Computed values

With DFT (r2SCAN), we obtain for Th3As4 (space group I-43d) a magnetic moment of 0.00 μB per formula unit. With r2SCAN+rVV10, we obtain for NaGeAsTe3 (space group P3m1) a magnetic moment per formula unit of 0.00 μB. Calculations on hexagonal perovskite barium vanadium sulfide with HSE06+D3(BJ) yield a net magnetic moment of 1.0 μB per formula unit. Calculations on yttrium molybdate (Y2Mo3O12) (space group R-3c, rhombohedral) with r2SCAN0 yield a net moment of 0.00 μB/formula unit. With r2SCAN+rVV10, we obtain for CsPbF3 (space group R3c) a total magnetization of 0.00 μB per formula unit. With DFT (r2SCAN), we obtain for Zn4AgPt3 (space group I4/mmm, tetragonal) a total spin moment of 0.00 μB/formula unit. Calculations on Hf3TaGaC3 (space group R3m) with DFT (r2SCAN) yield a net magnetisation per formula unit of 0.00 Bohr magnetons. Calculations on AuCaLiSb (space group F-43m, cubic) with DFT (r2SCAN) yield a total magnetization of 0.00 μB per formula unit. With DFT (r2SCAN), we obtain for MnSc2GeSi (space group C2/m, monoclinic) a magnetic moment of 0.00 μB per formula unit. With r2SCAN+U, we obtain for Sr6NiRu2O12 (space group C2/m) a net magnetic moment of 0.00 μB/formula unit. Calculations on rhombohedral lanthanum manganite with hybrid DFT (HSE06) yield a total magnetic moment of 4.0 μB per formula unit. Calculations on BiYLi2Te (space group P-3m1, trigonal) with r2SCAN+D4 yield a total spin moment of 0.00 μB/formula unit.